When RuRh3Pt12 (P4/mmm) is calculated with r2SCAN, the Fermi-level DOS projected onto Ru 4d orbitals (per eV per Ru atom) is 1.05, the Fermi-level DOS projected onto Rh 4d orbitals (per eV per Rh atom) is 2.07 and the Fermi-level DOS projected onto Pt 5d orbitals (per eV per Pt atom) is 1.40.
When ScInN2 (C2/m) (uniaxial strain ∥ [001]: +1.2%) is calculated with EV93, the computed Eg is 1.64 eV.